First-principles data

Within r²SCAN with HSE06 band edges, Sb on Ge's site in HfGeO4 [I41/a] (remark: further charges may be stable) is found to have a 0–0 transition energy for hole capture starting from charge state -1 of 4.12 eV, an E_rel (h⁺ capture at q = -1) of 1.09 eV, a mean phonon energy ħω for hole capture at q = -1 of 77 meV, a lower limit of the Huang-Rhys parameter for hole capture at q = -1 of 14.2 and an emission maximum assuming radiative hole capture by a center of charge -1 of 3.03 eV.
GdIr2Ga2 [I4/mmm] (+2% uniaxial strain along [001]) was studied in PET-OMat-S (machine-learned potential), where its frequency of the lowest Γ-point optical mode (negative values denote imaginary frequencies) equals 61.15 cm-1.
Within r2SCAN meta-GGA, Sc2AlSn2 [Immm] is found to have a free-carrier plasma energy without interband screening of 4.41 eV, a lowest principal unscreened plasma frequency of 2.82 eV, a lowest plasmon energy of 13.96 eV, a solar absorptivity of the opaque material of 45 %, a daylight transmission at 10 nm thickness of 27 % and a width of the photon-energy range with hyperbolic dispersion of 0.00 eV.
Within r²SCAN with hybrid band edges, amorphous Sc2Sn2O7 deposited on 4H-SiC (remark: a learned potential made the glass; this method failed a lab check: barrier for electrons) is found to have a conduction band offset (Sc2Sn2O7 minus 4H-SiC) of -1.06 eV.
Tl2BaWF8 [P-1] was studied in r²SCAN+U shifted to the HSE06 gap, where its refractive index at 589 nm for light polarized at 40° to b equals 1.74, its refractive index at 589 nm for light polarized nearly perpendicular to the ab plane equals 1.80 and its real part of the refractive index at 589 nm with the electric field 45° off the a axis equals 1.84.
Ruddlesden-Popper Sr3Cr2O7 [I4/mmm] was studied in r²SCAN+U, where its bulk modulus K equals 149 GPa.
Within r2SCAN meta-GGA, tetragonal Pd5TlAs [P4/mmm, no. 123] is found to have an ε″ (interband, 0.5 eV) of 30, an ε″ (interband, 0.75 eV) of 48, an ε″ (interband, 1 eV) of 63, an ε″ (interband, 1.25 eV) of 45, an ε″ (interband, 1.5 eV) of 36 and an ε″ (interband, 2 eV) of 26.
orthorhombic ordered CaIn0.25Ga0.75 [Pmm2, no. 25] was studied in r2SCAN meta-GGA, where its plasma energy ħω_p equals 4.04 eV, its rms Fermi velocity ⟨v_F²⟩^(1/2) equals 6.39 ×10⁵ m/s, its ρλ equals 20.6 ×10⁻¹⁶ Ω m², its plasma frequency along the direction where it is lowest equals 1.94 eV, its largest principal value of ω_p equals 6.21 eV and its product of resistivity and electron mean free path along the most favourable axis equals 9.69 ×10⁻¹⁶ Ω m².
Within DFT (PBEsol), PbHg3Se2Te2 [Cm] is found to have a volume per atom of 31.6 Å3/atom.
monoclinic SrSn(PO4)2 [C2/m, no. 12] was studied in r2SCAN meta-GGA, where its E_hull equals 0.0 meV per atom, its cohesive energy per atom equals 5.46 eV atom⁻¹, its ρ equals 4.12 g/cm^3 and its formation energy per atom including spin-orbit coupling equals -2.574 eV atom⁻¹. Experimentally, SrSn(PO4)2 (C2/c) has a density of 4.146 g/cm³ (single crystal, 298 K, X-ray density, single-crystal X-ray diffraction).
orthorhombic Hf4Zn3In [Pmmm, no. 47] was studied in r2SCAN meta-GGA, where its absorption cross section per particle volume (C_abs/V) for a small sphere immersed in water, 400 to 700 nm equals 17 μm²/μm³ and its absorption cross section per particle volume (C_abs/V) for a small sphere immersed in water, 700 to 1350 nm equals 6.0 μm²/μm³.
Ta5Nb4In2 [C2/m] was studied in r2SCAN meta-GGA, where its ρ × λ (worst axis) equals 27.7 ×10⁻¹⁶ Ω m².
Within HSE06 + SOC, valence-band holes in monoclinic ordered Cd0.5Zn0.5Se [Cm, no. 8] is found to have a Seebeck coefficient (1e+18 cm⁻³ doping, 600 K) of 593 uV/K, a Seebeck coefficient (1e+19 cm⁻³ doping, 600 K) of 397 uV/K, a Seebeck coefficient (1e+20 cm⁻³ doping, 600 K) of 216 uV/K and a Seebeck coefficient (1e+21 cm⁻³ doping, 600 K) of 85 uV/K.
rhombohedral Al2V3Mo2 [R-3m, no. 166] was studied in DFT (PBEsol), where its c33 equals 316.2 GPa, its c44 equals 58.64 GPa, its Voigt-Reuss-Hill Poisson ratio ν_VRH equals 0.332, its longitudinal wave speed c_L in a polycrystal equals 6.581 km s⁻¹, its shear sound speed (polycrystalline) equals 3.300 km s⁻¹ and its elastic-constant Debye temperature T_D equals 454.9 K.
B2 LuIr was studied in a learned potential, where its lowest two-atom swap energy from a machine-learned potential (MLIP-relaxed cells, no DFT relaxation) equals 4.50 eV and its E(lowest other ordering) − E(crystal) from an ML potential (ML-relaxed cells without DFT relaxation, smallest cells only unless clearly negative in another) equals 304 meV per atom.
orthorhombic Sr2CaCu [Cmcm, no. 63] was studied in r2SCAN meta-GGA, where its E_hull equals 71 meV per atom, its cohesive energy per atom equals 2.37 eV atom⁻¹ and its ρ equals 3.02 g/cm^3.